orthorhombic Ta$_3$SiC in Cmcm, (1 3 1) slab by DFT (r2SCAN) -> γ$_{surf}$ 2.46 J m⁻²
orthorhombic Ca$_7$Ni$_{13}$ in Cmcm by DFT (r2SCAN) -> density 5.51 g/cm^3, ΔE vs. competing phases 16 meV per atom, cohesive energy E$_c$ 3.86 eV per atom, electronic DOS g(E$_F$) 0.70 per eV per atom